First-principles data

Q: What does r²SCAN give for NaCuZr2F11 [P-1]?
A: The specific heat capacity at constant volume c_V (T = 298 K) is 0.660 J/(g K).